{"formula": "monoclinic Mo₂STe₂Se", "sg": "Pm, monoclinic", "xc": "r2SCAN-L", "remark": "doubtful: it includes the strain energy of another functional's geometry", "E_f [eV per atom]": -0.55}
{"formula": "rhombohedral Mo₂TiS₃Se₃", "sg": "R3, rhombohedral", "xc": "rVV10", "E_f [eV per atom]": -0.77}
{"formula": "(110) tetragonal Cr₈Re surface", "sg": "I4/mmm, tetragonal", "xc": "DFT (r2SCAN)", "surface formation energy [J m-2]": 2.85}
{"formula": "U2Re2C3", "sg": "C2/m", "xc": "DFT (r2SCAN)", "mean atoms-in-molecules (AIM) basin volume for U [Å^3]": 17.9, "mean atoms-in-molecules (AIM) basin volume for Re [Å^3]": 15.7, "mean atoms-in-molecules (AIM) basin volume for C [Å^3]": 10.1}
{"formula": "tetragonal Bi₂Cu₂ScO₄S₂", "sg": "I4/mmm, tetragonal", "xc": "r2SCAN+rVV10", "calculated Eg^SOC [eV]": 0.00}
{"formula": "triclinic AgSnF₆", "sg": "P1̄, triclinic", "xc": "DFT (PBEsol)", "E_f [eV per atom]": -1.92}
{"formula": "monoclinic C₁₄H₁₄AgN₅O₂", "sg": "P2/c, monoclinic", "xc": "r2SCAN+rVV10 shifted to the HSE06 gap", "calculated absorption onset relative to the band gap [eV]": 0.07, "threshold energy for direct absorption of 10 per micrometer [eV]": 3.30, "α at 589 nm (direct transitions only) [per μm]": 0.00, "theoretical maximum power conversion efficiency of a 0.5 μm thick solar cell from direct absorption [%]": 4.9}
{"formula": "orthorhombic Rb₂PtS₂", "sg": "Immm, orthorhombic", "case": "absolute temperature 600 K", "xc": "r2SCAN+rVV10", "lattice thermal conductivity (kL) [W m⁻¹ K⁻¹]": 1.9, "monoisotopic lattice thermal conductivity [W m⁻¹ K⁻¹]": 1.9, "phonon thermal conductivity κph in grains of size 100 nm [W m⁻¹ K⁻¹]": 1.5, "thermal diffusivity due to phonons [mm²/s]": 1.2, "CV per unit volume [MJ/(m³ K)]": 1.58, "mode-heat-capacity-weighted average anharmonic linewidth as a percentage of frequency": 4.3}
{"formula": "orthorhombic PtPd₄Cu₃", "sg": "Pmmm, orthorhombic", "xc": "EAM (force field)", "lowest Γ-point phonon frequency excluding acoustic modes (imaginary reported as negative) [1/cm]": 92.07}
{"formula": "stannite Cu₂CdSnS₄", "sg": "I4̄2m, tetragonal", "xc": "DFT (r2SCAN)", "E_f [eV per atom]": -0.55}
{"formula": "rhombohedral Ba₇Sn(BO₃)₆", "sg": "R3̄, rhombohedral", "case": "absolute temperature 600 K", "xc": "DFT (r2SCAN)", "median heat-carrier MFP [nm]": 9.6, "median vg (heat carriers) [km/s]": 2.1, "median lifetime of heat-carrying phonons [ps]": 3.3}
{"formula": "Sc3Pt2Ga3", "sg": "P-62m", "xc": "DFT (r2SCAN)", "worst-axis resistivity scaling figure of merit ρ0 × λ [×10⁻¹⁶ Ω m²]": 28.8}
{"formula": "monoclinic Nb₂O₅", "sg": "C2, monoclinic", "xc": "DFT (r2SCAN)", "electron occupation of the 4d subshell per niobium atom": 2.5, "mean energy of the filled niobium 4d states measured from the valence band edge [eV]": -4.14, "electron occupation of the 2p subshell per oxygen atom": 4.8, "mean energy of the filled oxygen 2p states measured from the valence band edge [eV]": -2.96}
{"formula": "CaGa2AsPO7", "sg": "R3", "xc": "r2SCAN+rVV10", "calculated band gap Eg [eV]": 3.92}
{"formula": "moncheite (PtTe₂)", "case": "absolute temperature 600 K", "xc": "r2SCAN+rVV10", "median group speed of heat-carrying modes in the direction of poorest heat conduction [km/s]": 0.70, "median τph (heat carriers, lowest-κ direction) [ps]": 14}
{"formula": "orthorhombic IF₃", "sg": "Cmc2₁, orthorhombic", "xc": "HSE06+D3(BJ)", "remark": "doubtful: the cell's symmetry or starting geometry may have kept it from a lower structure; without LO-TO splitting", "highest-frequency Γ mode without LO–TO splitting [1/cm]": 627}
{"formula": "cubic ZrIrBi", "sg": "F4̄3m, cubic", "xc": "r2SCAN+rVV10", "compression modulus [GPa]": 151}
{"formula": "HgSnSe", "sg": "P3m1", "xc": "r2SCAN+rVV10", "onset of interband transitions [eV]": 0.64, "absorptance averaged over the solar spectrum in the opaque limit [%]": 45, "T_vis of a 10 nm film [%]": 12, "spectral extent of optical hyperbolicity [eV]": 0.00, "average interband contribution to Im(ε) in the 800–2500 nm range": 11}
{"formula": "cubic HfTiNiRh", "sg": "F4̄3m, cubic", "xc": "DFT (r2SCAN)", "interband imaginary permittivity ε″ at 0.5 eV": 100, "interband imaginary permittivity ε″ at 0.75 eV": 34, "interband imaginary permittivity ε″ at 1 eV": 21, "interband imaginary permittivity ε″ at 1.25 eV": 20, "interband imaginary permittivity ε″ at 1.5 eV": 13, "interband imaginary permittivity ε″ at 2 eV": 6.9}
{"formula": "trigonal NaLiZnTe₂", "sg": "P3m1, trigonal", "xc": "r2SCAN+rVV10", "mean atomic volume [Å^3/atom]": 25.7}
{"formula": "Ca7SnGe2N2", "sg": "Cmmm", "xc": "DFT (r2SCAN)", "calculated Eg^SOC [eV]": 0.00}
{"formula": "La2Ga2Sn", "sg": "P4/mbm", "xc": "DFT (r2SCAN)", "DOS at EF [per eV per atom]": 0.39}
{"formula": "hexagonal Pt₇Pd₂", "sg": "P6̄2m, hexagonal", "xc": "DFT (PBEsol)", "remark": "without LO-TO splitting", "highest-frequency Γ mode without LO–TO splitting [1/cm]": 202}
{"formula": "Fm-3m CaF2(111) on Pnma SrV2O6(001)", "xc": "r2SCAN+rVV10", "work of separation [J m-2]": 0.600, "minimum distance across the interface d_min [Å]": 2.31, "interfacial dipole [eV]": -0.320}
{"formula": "monoclinic K₂NaBP₂", "sg": "C2/m, monoclinic", "xc": "r2SCAN+rVV10", "VB1–VB2 splitting [eV]": 0.10}
{"formula": "tetragonal Nb₂Co₂AlSb", "sg": "I4̄2d, tetragonal", "xc": "DFT (r2SCAN)", "remark": "signs depend on the cell's orientation", "e14 [C m⁻²]": 0.97, "e36 [C m⁻²]": 0.94}
{"formula": "(110) tetragonal Zr₄GaSi surface", "sg": "I422, tetragonal", "case": "terminated by Zr over GaSi", "xc": "DFT (r2SCAN)", "electron work function [eV]": 3.18}
{"formula": "tetragonal Ba₃Sc₂O₇", "sg": "I4/mmm, tetragonal", "xc": "DFT (r2SCAN)", "distance between the nearest scandium and oxygen atoms [Å]": 2.09, "distance between the nearest barium and oxygen atoms [Å]": 2.65}
{"formula": "MgMoN2", "sg": "P63/mmc", "case": "holes", "xc": "r2SCAN with spin–orbit coupling", "remark": "The undoped crystal's own electrons and holes change the coefficient by 10 μV/K or more up to 10¹⁸ per cm³ at 900 K, and the second set's often at heavier doping and lower temperature too. Those values hang on the gap, and on giving electrons and holes the same relaxation time. r2SCAN usually makes a gap too narrow. HSE06 gives these bands a gap of 1.24 eV", "peak thermoelectric power factor per relaxation time at 300 K [×10¹⁰ W/(m K² s)]": 3.2, "peak thermoelectric power factor per relaxation time at 600 K [×10¹⁰ W/(m K² s)]": 9.3, "peak thermoelectric power factor per relaxation time at 900 K [×10¹⁰ W/(m K² s)]": 16}
{"formula": "(010) monoclinic Ni₅Pt surface", "sg": "C2/m, monoclinic", "case": "terminated by 2 Ni over NiPt", "xc": "DFT (r2SCAN)", "azimuthally averaged tensile surface stress [N/m]": 0.5}
{"formula": "orthorhombic KBePO₄", "sg": "Pna2₁, orthorhombic", "case": "gallium-for-beryllium substitution (Ga_Be)", "xc": "r2SCAN with HSE06 band edges", "zero-phonon line for hole capture in charge state -1 [eV]": 4.48, "reorganization energy for hole capture by the q = -1 defect [eV]": 2.02, "mean energy of the phonons coupled to hole capture by a centre of charge -1 [meV]": 54, "classical hole capture barrier from the configuration coordinate diagram (initial charge -1) [eV]": 0.75, "peak photon energy emitted if hole capture by the -1 charge state is radiative [eV]": 2.46, "emission linewidth at 300 K for hole capture by the -1 charge state [eV]": 0.88}
{"formula": "a-P₀.₈Dy₀.₂O₁.₆₇N₀.₄₂ deposited on GaN", "xc": "dielectric-dependent PBE0", "remark": "a learned potential made the glass; 4f levels left out", "calculated forbidden gap width of the dielectric [eV]": 8.069}